Calculated properties

D023 HfAl3 [I4/mmm] / r2SCAN meta-GGA / volume of the unit cell: 270.6 Å³ / number of atoms in the cell: 16 / volume per atom: 16.91 Å³
triclinic NdBO3 [P-1] / r2SCAN meta-GGA / conventional cell volume: 246.6 Å³ / number of formula units Z: 4
monoclinic Cu2MnF6 [P21/c] / PBE+U / conventional cell volume: 228.4 Å³ / number of formula units Z: 2
tetragonal Ca2TiVN4 [P4mm] / r2SCAN meta-GGA / volume of the conventional unit cell: 105.4 Å³ / number of atoms in the cell: 8
K2ZnSnSeTe3 [Cm] / HISS / volume of the unit cell: 563.3 Å³ / number of formula units Z: 2
beta-cristobalite SiO2 [I-42d] / PET-OMAD-S (machine-learned potential) / unit cell volume (Z = 4): 182.9 Å³
monoclinic LiAlGe2Si5As2 [C2/m] / r2SCAN meta-GGA / cell volume (44 atoms): 937.2 Å³
monoclinic Sc2CrN3 [C2/m] / r2SCAN meta-GGA / volume of the unit cell: 126.7 Å³ / number of formula units Z: 2
cubic LiTlGe [F-43m] / SCAN / unit cell volume: 261.1 Å³ / number of atoms in the cell: 12 / volume per atom: 21.76 Å³
cubic MoCo4Pt [F-43m] / TM (remark: doubtful) / unit cell volume: 287.2 Å³ / number of formula units Z: 4 / volume per atom: 11.97 Å³
hexagonal YSeF [P63mc] / PBEsol+D3(BJ) / unit cell volume: 119.1 Å³ / number of atoms in the cell: 6
monoclinic HfS3 [P21/m] / HSE06+D3 / unit cell volume: 164.6 Å³ / number of atoms in the cell: 8